Simulation summary

Calculations on BaGe$_{4}$O$_{9}$ in P321 (wavelength: 193, thickness: 2000, diameter: 50, bias: 3, gap: HSE06, bands: semilocal, shift: 0.98) with a photodiode's simulation (drift-diffusion from r2SCAN and HSE06, with an input set by hand) (remark: with an input set by hand) yield a photodiode f$_{3dB}$ of 0.24 GHz, a quantum efficiency at a wavelength of 193 nm of 85 %, a bandwidth-efficiency product of 0.20 GHz and a saturation current density J$_{sat}$ of 99.1 A/cm².
Calculations on tolovkite (IrSbS) in P2$_{1}$3 (wavelength: 355, thickness: 2000, diameter: 80, bias: 5, gap: HSE06, bands: semilocal) with a photodiode's simulation (drift-diffusion, with HSE06's gap and AMSET on r2SCAN's bands) yield a photodiode f$_{3dB}$ of 5.13 GHz, a quantum efficiency at a wavelength of 355 nm of 100 %, a bandwidth-efficiency product of 5.13 GHz and a saturation current density J$_{sat}$ of 590.4 A/cm².